Crystal	Symmetry	System	Theory	Remark	Result	measured
Hf8N5	P-4m2	-	r²SCAN	-	formation energy per atom -1.48 eV per atom	-
Sr$_{3}$Ga$_{2}$As$_{4}$	C2/c	-	perturbation theory (r²SCAN)	-	ε$_{∞}$ (AMSET input) 9.2	-
LiHgGaF$_{6}$	P$\bar{3}$1c	-	r²SCAN	-	number of 2p electrons per fluorine atom in filled states 5.7; normalized first moment of the occupied F 2p projected density of states about the VBM -2.25 eV	-
Pd$_{3}$AgCu$_{2}$	P$\bar{3}$m1	shear strain of +3.6% between the [11$\bar{2}$0] and [0001] directions	r²SCAN	-	density of electronic states g(E) within roughly 0.2 eV on either side of the Fermi level 0.446 states/eV per atom; E$_{strained}$ − E$_{unstrained}$ 2.546 meV/atom; σ$_{shear}$ 1.647 GPa	-
LaYMn4Si4	P4/mmm	-	PBE	-	largest local magnetic moment (spin contribution) 1.900 μB	-
EuNiSn$_{3}$	I4mm	-	PBEsol	-	magnetization M 1.37 μB per atom	-
kesterite-type copper magnesium tin selenide	-	F$_{Se}$, in the growth regime where the defect forms most readily	r²SCAN with HSE06 band edges	further charges may be stable	charge-state +1 formation energy (E$_{F}$ at the VB maximum) 1.30 eV; charge-state 0 formation energy (E$_{F}$ at the VB maximum) 2.04 eV; charge-state -1 formation energy (E$_{F}$ at the VB maximum) 2.69 eV	-
B$_{5}$N$_{3}$As$_{2}$	Cm	(001) plane strained biaxially by +2%	MACE-MPA-0 (machine-learned potential)	-	atomic volume 9.0 A^3/atom	-
Hf$_{5}$Ge$_{2}$Si$_{2}$	Cmce	-	r²SCAN	-	real part of the dielectric function at 633 nm 3.1; absorptive part ε$_{2}$ of the complex permittivity for 633 nm light 17	-
Nb$_{5}$Fe$_{6}$Al	Immm	-	r²SCAN	-	worst-axis ρ$_{0λ}$ 25.4 ×10⁻¹⁶ Ω m²	-
Sr$_{2}$Ag$_{3}$Al$_{4}$Si	P$\bar{4}$m2	-	r²SCAN	-	unscreened free-electron (Drude) plasma energy 4.88 eV; unscreened plasma energy (minimum over polarisation directions) 3.46 eV; ħω of the lowest plasmon 12.24 eV; −Re(ε)/Im(ε) at a wavelength of 633 nm 0.22; solar-weighted absorptance of an optically thick sample 36 %; luminous transmittance T$_{lum}$ for a 10 nm thin film 28 %	-
Na$_{3}$TeO$_{3}$F$_{3}$	R3	-	r²SCAN	-	conduction-band effective mass 0.73 m_0	-
IrCo3	Imm2	-0.8% biaxial strain in the (001) plane	PBEsol	-	density of electronic states g(E) within roughly 0.2 eV on either side of the Fermi level 1.139 states/eV per atom; ⟨v$_{F}$⟩ 2.687 10⁵ m/s; spin polarization ratio near the Fermi energy -7.84 %; largest local magnetic moment (spin contribution) 1.625 μB; E$_{strained}$ − E$_{unstrained}$ 2.589 meV/atom; mean in-plane normal stress in the tension-positive convention -4.266 GPa	-
orthorhombic CoNiPtSi3	Pmm2, #25	-3.6% strain along [100], no Poisson relaxation	LDA	-	density of electronic states g(E) within roughly 0.2 eV on either side of the Fermi level 0.532 states/eV per atom	-
SrCoTeO5	C2/c	-	r²SCAN+U	without LO-TO splitting	ω$_{max}$(Γ) 784 cm-1	-
PbZn$_{2}$(BO$_{3}$)$_{2}$	Pccn	-	r²SCAN	-	number of 2p electrons per boron atom in filled states 1.0; normalized first moment of the occupied B 2p projected density of states about the VBM -4.67 eV; number of 2p electrons per oxygen atom in filled states 5.1; normalized first moment of the occupied O 2p projected density of states about the VBM -3.18 eV	-
Y2HfO5	Pnma	-	r²SCAN shifted to the HSE06 gap	-	refractive index extrapolated to infinite wavelength 1.95; electronic dielectric constant 3.79; index of refraction at 589 nm 1.98; optical birefringence (λ → ∞) 0.033; 589 nm birefringence 0.034; ν$_{d}$ 45	-
TaW	Cm	-	r²SCAN	-	absorption cross section per particle volume (C$_{abs}$/V) for a small sphere immersed in water, 400 to 700 nm 12 μm²/μm³; absorption cross section per particle volume (C$_{abs}$/V) for a small sphere immersed in water, 700 to 1350 nm 5.1 μm²/μm³	-
Pt2RhIn	P4/mmm	-	r²SCAN	-	⟨V$_{Bader}$⟩(Pt) 17.5 Å^3; ⟨V$_{Bader}$⟩(Rh) 15.3 Å^3; ⟨V$_{Bader}$⟩(In) 12.9 Å^3	-
Li$_{2}$Nb$_{2}$OsIrGa$_{2}$	P$\bar{4}$m2	-	r²SCAN	-	formation energy per atom -0.50 eV per atom	-
Ni$_{2}$Pt	Pm	-	r²SCAN	-	calculated band-gap energy 0.00 eV	-
KHoMo$_{2}$O$_{8}$	Pbcn	-	r²SCAN	-	shortest Mo–O distance 1.72 Å; shortest Ho–O distance 2.27 Å; shortest K–O distance 2.71 Å	-
Hf4MoSi3	I4/mcm	+0.8% biaxial strain in the (110) plane	r²SCAN	-	lattice parameter along the a axis 10.31 Å; c-axis length 5.229 Å; ρ 10.68 g cm⁻³; average nearest-neighbor distance 2.669 Å; minimum distance from Hf to its nearest neighbors 2.722 Å; largest Hf–ligand distance in the first coordination shell 3.408 Å	-
Ni4Cu	R-3m	double counting: fixed, bands: pbesol, kelvin: 600	PBEsol+DMFT at 600 K with a fixed double counting	-	proportion of states on the magnetic ions at the poorer edge of the DMFT band gap, defined as 0 if the gap is absent or set by a broad band 0.00 %	-
Zn$_{3}$BeSe$_{4}$	I$\bar{4}$2m	-	r²SCAN	-	m$_{e}$* (DOS) 0.16 m_0; effective density of states in the conduction band at 300 K 1.7e+18 cm^-3; gap to the next-higher conduction band 0.73 eV; m$_{h}$* 0.65 m_0; hole density-of-states effective mass 1.5 m_0; N$_{V}$ (300 K) 4.6e+19 cm^-3	-
Pd$_{14}$CuTe	Amm2	-	r²SCAN	-	plasma frequency 2.97 eV; RMS Fermi velocity 2.10 ×10⁵ m/s; ρλ 14.0 ×10⁻¹⁶ Ω m²; smallest intraband plasma frequency 2.32 eV; largest principal plasma frequency 3.33 eV; best-axis ρλ 11.2 ×10⁻¹⁶ Ω m²	-
Lu$_{2}$Sn$_{2}$O$_{7}$ (lutetium stannate)	Fd$\bar{3}$m	conduction electrons	r²SCAN + SOC	-	Seebeck coefficient at 600 K and a carrier concentration of 1e+18 cm⁻³ -443 μV K⁻¹; Seebeck coefficient at 600 K and a carrier concentration of 1e+19 cm⁻³ -250 μV K⁻¹; Seebeck coefficient at 600 K and a carrier concentration of 1e+20 cm⁻³ -92 μV K⁻¹	-
LaNiRuB$_{2}$	I$\bar{4}$m2	-	r²SCAN	-	number of 4d electrons per ruthenium atom in filled states 7.2; E$_{F}$-referenced center of mass of the occupied Ru 4d partial DOS -3.34 eV; number of 2p electrons per boron atom in filled states 2.4; E$_{F}$-referenced center of mass of the occupied B 2p partial DOS -3.36 eV	-
Li2Cr2O7	C2/c	-	r²SCAN	-	calculated smallest valence-to-conduction band separation at the same k-point 2.72 eV	-
VI$_{2}$·2H$_{2}$O	P$\bar{1}$	-	r²SCAN+U+rVV10	-	energy above the convex hull 0.0 meV/atom; ρ 3.73 g cm⁻³; formation enthalpy with spin-orbit coupling -0.998 eV per atom	-
Cr3SBr4Cl3	P3m1	-	r²SCAN+U+rVV10	-	saturation magnetization 0.41 T	-
4H-Ag	P63/mmc	-	r²SCAN	-	shear modulus 27.0 GPa; Young modulus 74.4 GPa; Poisson coefficient 0.38; ρ 10.3 g cm⁻³; bulk modulus under hydrostatic loading 103 GPa; universal anisotropic index 0.47	Ag (Fm-3m): shear modulus = 28 GPa (single crystal), bulk modulus = 103 GPa (isotropic); Ag (cubic close-packed, Fm-3m): density = 10.5 g/cm³; Ag (fcc, Fm-3m): Young's modulus = 79 GPa, Poisson's ratio = 0.37 (298 K)